Computed values

- Rh4PtB2 (Ima2): DFT (r2SCAN) spectral reflectance R(λ) at 450 nm 58 %, spectral reflectance R(λ) at 550 nm 62 %, spectral reflectance R(λ) at 633 nm 67 %, spectral reflectance R(λ) at 650 nm 68 %
- IrPt7 (Fm-3m, cubic): DFT (r2SCAN) spectral reflectance R(λ) at 450 nm 74 %, spectral reflectance R(λ) at 550 nm 78 %, spectral reflectance R(λ) at 633 nm 79 %, spectral reflectance R(λ) at 650 nm 80 %
- Y3Mg9Ag2 (Immm, orthorhombic): DFT (r2SCAN) spectral reflectance R(λ) at 450 nm 56 %, spectral reflectance R(λ) at 550 nm 56 %, spectral reflectance R(λ) at 633 nm 60 %, spectral reflectance R(λ) at 650 nm 63 %
- Zr3Pd2Zn (P4/mmm, tetragonal): DFT (r2SCAN) spectral reflectance R(λ) at 450 nm 44 %, spectral reflectance R(λ) at 550 nm 57 %, spectral reflectance R(λ) at 633 nm 62 %, spectral reflectance R(λ) at 650 nm 63 %
- Cu5Ga4 (P-1, triclinic): DFT (r2SCAN) spectral reflectance R(λ) at 450 nm 70 %, spectral reflectance R(λ) at 550 nm 74 %, spectral reflectance R(λ) at 633 nm 76 %, spectral reflectance R(λ) at 650 nm 77 %
- ScRh2Si2 (I4/mmm, tetragonal): DFT (r2SCAN) spectral reflectance R(λ) at 450 nm 40 %, spectral reflectance R(λ) at 550 nm 57 %, spectral reflectance R(λ) at 633 nm 57 %, spectral reflectance R(λ) at 650 nm 57 %
- Mg3Ni20B6 (Fm-3m): DFT (r2SCAN) spectral reflectance R(λ) at 450 nm 45 %, spectral reflectance R(λ) at 550 nm 57 %, spectral reflectance R(λ) at 633 nm 63 %, spectral reflectance R(λ) at 650 nm 64 %
- La6CoPdPt2 (R3, rhombohedral): DFT (r2SCAN) spectral reflectance R(λ) at 450 nm 51 %, spectral reflectance R(λ) at 550 nm 52 %, spectral reflectance R(λ) at 633 nm 56 %, spectral reflectance R(λ) at 650 nm 56 %
- Cu2HgSnTe2S2 (C2): r2SCAN+rVV10 spectral reflectance R(λ) at 450 nm 30 %, spectral reflectance R(λ) at 550 nm 31 %, spectral reflectance R(λ) at 633 nm 32 %, spectral reflectance R(λ) at 650 nm 33 %
- LaAu4Ge2 (Cmmm, orthorhombic): DFT (r2SCAN) spectral reflectance R(λ) at 450 nm 51 %, spectral reflectance R(λ) at 550 nm 56 %, spectral reflectance R(λ) at 633 nm 55 %, spectral reflectance R(λ) at 650 nm 56 %
- Ca3Pd9B2Bi (P-3m1, trigonal): DFT (r2SCAN) spectral reflectance R(λ) at 450 nm 47 %, spectral reflectance R(λ) at 550 nm 56 %, spectral reflectance R(λ) at 633 nm 57 %, spectral reflectance R(λ) at 650 nm 58 %
- Rh2Bi3 (R-3c): DFT (r2SCAN) spectral reflectance R(λ) at 450 nm 54 %, spectral reflectance R(λ) at 550 nm 55 %, spectral reflectance R(λ) at 633 nm 57 %, spectral reflectance R(λ) at 650 nm 58 %
- LaPd2P2 (P4/nmm, tetragonal): DFT (r2SCAN) spectral reflectance R(λ) at 450 nm 42 %, spectral reflectance R(λ) at 550 nm 43 %, spectral reflectance R(λ) at 633 nm 40 %, spectral reflectance R(λ) at 650 nm 40 %
- MgNbRu2 (P4/mmm, tetragonal): DFT (r2SCAN) spectral reflectance R(λ) at 450 nm 56 %, spectral reflectance R(λ) at 550 nm 55 %, spectral reflectance R(λ) at 633 nm 53 %, spectral reflectance R(λ) at 650 nm 53 %
- Pd3Zn2Al (Cmmm, orthorhombic): DFT (r2SCAN) spectral reflectance R(λ) at 450 nm 39 %, spectral reflectance R(λ) at 550 nm 57 %, spectral reflectance R(λ) at 633 nm 75 %, spectral reflectance R(λ) at 650 nm 78 %
- LaIn6Bi (Cmmm, orthorhombic): DFT (r2SCAN) spectral reflectance R(λ) at 450 nm 72 %, spectral reflectance R(λ) at 550 nm 73 %, spectral reflectance R(λ) at 633 nm 77 %, spectral reflectance R(λ) at 650 nm 78 %
- YHfNi2As2 (P63/mmc): DFT (r2SCAN) spectral reflectance R(λ) at 450 nm 42 %, spectral reflectance R(λ) at 550 nm 42 %, spectral reflectance R(λ) at 633 nm 42 %, spectral reflectance R(λ) at 650 nm 42 %
- InZrS2 (R3m, rhombohedral): DFT (r2SCAN) spectral reflectance R(λ) at 450 nm 42 %, spectral reflectance R(λ) at 550 nm 27 %, spectral reflectance R(λ) at 633 nm 15 %, spectral reflectance R(λ) at 650 nm 19 %
- LaPdGe (I4_1md, tetragonal): DFT (r2SCAN) spectral reflectance R(λ) at 450 nm 42 %, spectral reflectance R(λ) at 550 nm 39 %, spectral reflectance R(λ) at 633 nm 52 %, spectral reflectance R(λ) at 650 nm 55 %
- TiNbFe4 (F-43m, cubic): DFT (r2SCAN) spectral reflectance R(λ) at 450 nm 54 %, spectral reflectance R(λ) at 550 nm 59 %, spectral reflectance R(λ) at 633 nm 61 %, spectral reflectance R(λ) at 650 nm 62 %
- YSc3Cu4 (P4/mmm, tetragonal): DFT (r2SCAN) spectral reflectance R(λ) at 450 nm 29 %, spectral reflectance R(λ) at 550 nm 41 %, spectral reflectance R(λ) at 633 nm 46 %, spectral reflectance R(λ) at 650 nm 47 %
- Zr3IrCu2Al3 (P-62m, hexagonal): DFT (r2SCAN) spectral reflectance R(λ) at 450 nm 46 %, spectral reflectance R(λ) at 550 nm 50 %, spectral reflectance R(λ) at 633 nm 54 %, spectral reflectance R(λ) at 650 nm 54 %
- LaAu2Sn2 (P4/nmm, tetragonal): DFT (r2SCAN) spectral reflectance R(λ) at 450 nm 55 %, spectral reflectance R(λ) at 550 nm 56 %, spectral reflectance R(λ) at 633 nm 57 %, spectral reflectance R(λ) at 650 nm 57 %
- Ca2NiPtSn4 (Amm2, orthorhombic): DFT (r2SCAN) spectral reflectance R(λ) at 450 nm 51 %, spectral reflectance R(λ) at 550 nm 52 %, spectral reflectance R(λ) at 633 nm 52 %, spectral reflectance R(λ) at 650 nm 52 %
- Ni2S (Cmc21): DFT (r2SCAN) spectral reflectance R(λ) at 450 nm 49 %, spectral reflectance R(λ) at 550 nm 45 %, spectral reflectance R(λ) at 633 nm 47 %, spectral reflectance R(λ) at 650 nm 47 %
- CuZn4Ga (I4/mcm, tetragonal): DFT (r2SCAN) spectral reflectance R(λ) at 450 nm 76 %, spectral reflectance R(λ) at 550 nm 75 %, spectral reflectance R(λ) at 633 nm 77 %, spectral reflectance R(λ) at 650 nm 77 %
- CuPS (Pnma, orthorhombic): DFT (r2SCAN) spectral reflectance R(λ) at 450 nm 40 %, spectral reflectance R(λ) at 550 nm 34 %, spectral reflectance R(λ) at 633 nm 33 %, spectral reflectance R(λ) at 650 nm 33 %
- VNiRuIr (Pmmm, orthorhombic): DFT (r2SCAN) spectral reflectance R(λ) at 450 nm 68 %, spectral reflectance R(λ) at 550 nm 72 %, spectral reflectance R(λ) at 633 nm 72 %, spectral reflectance R(λ) at 650 nm 72 %
- Ba2PdAuIn4 (Amm2): DFT (r2SCAN) spectral reflectance R(λ) at 450 nm 50 %, spectral reflectance R(λ) at 550 nm 52 %, spectral reflectance R(λ) at 633 nm 52 %, spectral reflectance R(λ) at 650 nm 52 %
- CaMgInGa (F-43m, cubic): DFT (r2SCAN) spectral reflectance R(λ) at 450 nm 48 %, spectral reflectance R(λ) at 550 nm 79 %, spectral reflectance R(λ) at 633 nm 84 %, spectral reflectance R(λ) at 650 nm 85 %
- La3V2N6 (I4/mmm, tetragonal): DFT (r2SCAN) spectral reflectance R(λ) at 450 nm 37 %, spectral reflectance R(λ) at 550 nm 34 %, spectral reflectance R(λ) at 633 nm 36 %, spectral reflectance R(λ) at 650 nm 36 %
- BaPd5Si3 (Cmcm, orthorhombic): DFT (r2SCAN) spectral reflectance R(λ) at 450 nm 46 %, spectral reflectance R(λ) at 550 nm 55 %, spectral reflectance R(λ) at 633 nm 56 %, spectral reflectance R(λ) at 650 nm 56 %